Compound & Symmetry & Method & Remark & Result \\
\hline
rhombohedral SrBi2ZrO6 & R3 & HSE & - & volume of the unit cell (hexagonal axes) 482.9 Å³; number of atoms in the cell 30; volume per atom 16.10 Å³ \\
β-barium metaphosphate & - & r²SCAN & - & volume of the unit cell 506.2 Å³; number of formula units Z 4; volume per atom 14.06 Å³ \\
tetragonal In6P5As & P-4m2 & DFT-LDA & - & volume of the unit cell 302.9 Å³; number of atoms in the cell 12; volume per atom 25.24 Å³ \\
rhombohedral RuIr & R-3m & MACE-MPA-0 (machine-learned potential) & - & volume of the unit cell (hexagonal axes) 85.28 Å³; number of atoms in the cell 6; volume per atom 14.21 Å³ \\
Ba4Sb3AsO14 & C2/m & r²SCAN & - & volume of the unit cell 632.2 Å³; number of atoms in the cell 44 \\
tetragonal NaInGeO4 & I-4 & MACE-MPA-0 (machine-learned potential) & - & volume of the unit cell (14 atoms) 237.6 Å³ \\
Cd4HgS5 & R3m & GGA-PBE & - & volume of the unit cell (hexagonal axes) 788.3 Å³; number of atoms in the cell 30 \\
monoclinic HfTi2Ru6Fe3C3 & C2/m & GGA-PBEsol & - & volume of the unit cell 360.3 Å³; number of atoms in the cell 30; volume per atom 12.01 Å³ \\
monoclinic Ag2Bi2O3 & C2 & r²SCAN+rVV10 & - & volume of the unit cell 2684 Å³; number of atoms in the cell 154; volume per atom 17.43 Å³ \\
cubic ZrNi3B & Pm-3m & DFT-LDA & - & volume of the unit cell (Z = 1) 57.50 Å³ \\
orthorhombic TiCoGeSi & Pmn21 & r²SCAN & - & volume of the unit cell 107.1 Å³; number of formula units Z 2; volume per atom 13.39 Å³ \\
rhombohedral CdHgTe2 & R3m & SevenNet-l3i5 (machine-learned potential) & - & volume of the unit cell (hexagonal axes) 440.4 Å³; number of atoms in the cell 12 \\
cubic Cu7Ge & Fm-3m & BEEF-vdW & - & volume of the unit cell (32 atoms) 406.6 Å³ \\
hexagonal Ti6RuAlC4 & P-6m2 & PET-MAD-S 1.6 (machine-learned potential) & - & volume of the unit cell 147.5 Å³; number of formula units Z 1 \\
orthorhombic Fe2SiO3Se & Pbam & r²SCAN+rVV10 & - & volume of the unit cell 443.2 Å³; number of atoms in the cell 28 \\
rhombohedral Cd2HgCu2S5 & R3m & GGA-PBEsol & - & volume of the unit cell (hexagonal axes) 637.3 Å³; number of formula units Z 3 \\
tetragonal LiTlAgInSe4 & I-4 & r²SCAN+rVV10 & - & volume of the unit cell 435.2 Å³; number of formula units Z 2 \\
Al4TeSSe2 & P3m1 & PBE+D3(BJ) & - & volume of the unit cell (8 atoms) 200.9 Å³ \\
tetragonal Pd5CdSe & P4/mmm & r²SCAN+rVV10 & - & volume of the unit cell 113.0 Å³; number of formula units Z 1 \\
orthorhombic Ta2NbVO10 & Pmm2 & GGA-PBEsol & - & volume of the unit cell 167.2 Å³; number of formula units Z 1; volume per atom 11.94 Å³ \\
rhombohedral Ca3GeO & R-3m & HSE & - & volume of the unit cell (hexagonal axes, 45 atoms) 958.0 Å³; volume per atom 21.29 Å³ \\
monoclinic Ti2Sn3S6Se4 & C2/m & vdW-DF-cx & - & volume of the unit cell 698.9 Å³; number of atoms in the cell 30; volume per atom 23.30 Å³ \\
tetragonal Zn2GeSiN4 & I-4 & r²SCAN & - & volume of the unit cell (16 atoms) 172.2 Å³ \\
tetragonal Sc2AlN3 & I4/mmm & GGA-PBE & - & volume of the unit cell 127.6 Å³; number of formula units Z 2; volume per atom 10.63 Å³ \\
orthorhombic Ba2Mg6SiGe2 & Amm2 & SevenNet-l3i5 (machine-learned potential) & - & volume of the unit cell 590.8 Å³; number of atoms in the cell 22; volume per atom 26.86 Å³ \\
hexagonal TiFePb & P63/mmc & GGA-PBEsol & not the ground state & volume of the unit cell 96.83 Å³; number of atoms in the cell 6 \\
tetragonal ammonium dihydrogen arsenate & I-42d & r²SCAN & - & volume of the unit cell (Z = 4) 448.3 Å³ \\
trigonal YAlBN3 & P3m1 & PET-OMat-S (machine-learned potential) & - & volume of the unit cell 138.0 Å³; number of atoms in the cell 12; volume per atom 11.50 Å³ \\
rock-salt lithium bromide & - & PBE+D3 & - & volume of the unit cell (8 atoms) 160.6 Å³ \\
monoclinic NaHfAl4 & Pm & PET-MAD-S 1.6 (machine-learned potential) & - & volume of the unit cell 112.7 Å³; number of atoms in the cell 6 \\
kesterite CZTSe & I-4 & PET-MAD-S 1.6 (machine-learned potential) & - & volume of the unit cell (16 atoms) 370.9 Å³ \\
Mo3B2 & P4/mbm & r²SCAN+rVV10 & - & volume of the unit cell (Z = 2) 113.4 Å³; volume per atom 11.34 Å³ \\